Computed values

[MACE-MPA-0 (machine-learned potential)] WC-type NbN (P-6m2): unit cell volume = 21.83 Å³, number of formula units Z = 1
[PBEsol] Ba2ZrTiO6 (Fm-3m): unit cell volume = 542.3 Å³, number of formula units Z = 4
[PBE] RuCoCuAl3 (Amm2): unit cell volume = 155.1 Å³, number of atoms in the cell = 12, volume per atom = 12.92 Å³
[PBEsol] GaAlNAs (Pmn21): unit cell volume (Z = 2) = 123.8 Å³, volume per atom = 15.48 Å³
[r2SCAN] NiPdH2 (nickel palladium hydride) (I41/amd): unit cell volume = 120.5 Å³, number of formula units Z = 4, volume per atom = 7.530 Å³
[r2SCAN] Ba2Zr7O16 (barium zirconium oxide) (R-3): unit cell volume (hexagonal axes, 75 atoms) = 988.5 Å³
[r2SCAN] ErAlSi2 (erbium aluminum silicide) (P-3m1): unit cell volume = 153.9 Å³, number of atoms in the cell = 8, volume per atom = 19.24 Å³
[PBE] ordered Cd0.5Zn0.5Se (P3m1): unit cell volume (4 atoms) = 106.6 Å³
[LDA] CaCu4As2 (R-3m): unit cell volume (hexagonal axes, 21 atoms) = 317.2 Å³, volume per atom = 15.11 Å³
[rigid-ion Morse (force field)] ilmenite-type NiTiO3 (remark: not the ground state): unit cell volume (hexagonal axes) = 311.8 Å³, number of formula units Z = 6, volume per atom = 10.39 Å³
[r2SCAN] LaRhNiSnSb (P4/nmm): unit cell volume = 206.7 Å³, number of formula units Z = 2
[PBE] orthorhombic LaTaO4: unit cell volume = 337.4 Å³, number of formula units Z = 4, volume per atom = 14.06 Å³
[HSE06] Zr5Ta3C4 (zirconium tantalum carbide) (Cm): unit cell volume (24 atoms) = 377.9 Å³, volume per atom = 15.75 Å³
[r2SCAN] Sr3Ni2Cu2As4 (strontium nickel copper arsenide) (P-3m1): unit cell volume = 230.7 Å³, number of formula units Z = 1
[PBE] GeSiO4 (F-43m): unit cell volume = 460.2 Å³, number of formula units Z = 4, volume per atom = 19.17 Å³
[LDA] Al5P3As2 (Imm2): unit cell volume = 417.9 Å³, number of formula units Z = 2